First-principles data

r2SCAN with HSE06 band edges run on ordered W0.5Mo0.5O3 [Amm2], point defect Ta_Mo, under the most favorable growth conditions for the defect finished: formation energy with Fermi level in mid gap = 1.52 eV
r2SCAN meta-GGA run on Cu6OF11 [P1] finished: mean electron mass = 3.50 electron masses
MACE-MPA-0 (machine-learned potential) run on Ga2 Mg3 O6 [R3m], (0001) biaxial strain, ε = -2.4% finished: volume = 11.2 Å³ per atom
r2SCAN meta-GGA run on ordered Sr0.375Ca0.625 [R-3m] finished: net moment = 0.10 μB per atom
r2SCAN meta-GGA run on Ba1 In2 Pd1 Rh1 [P4/nmm] finished: unscreened plasma energy of free electrons = 4.01 eV, least unscreened plasma energy over polarisations = 2.97 eV, lowest plasmon = 10.32 eV, plasmonic quality −ε1/ε2 at 633 nm = 0.55, sunlight absorbed by an opaque piece = 37 %, daylight through a 10 nm film = 34 %
r2SCAN meta-GGA run on Mg1 O6 Rh1 Te1 [P-31c] finished: elastic constant (C11) = 295 GPa, elastic constant (C12) = 141 GPa, elastic constant (C13) = 74.2 GPa, elastic constant (C33) = 154 GPa, elastic constant (C44) = 61.9 GPa, elastic constant (C15) = -7.5 GPa
DFT (PBEsol) run on Ga2 Se2 Te1 [P1] finished: mean electron mass = 0.13 electron masses
r2SCAN meta-GGA run on C2 In1 Nb4 Sn1 [P-6m2] finished: field gradient Vzz (C) = 0.09 ×10²¹ V/m², field gradient's asymmetry (C) = 0.00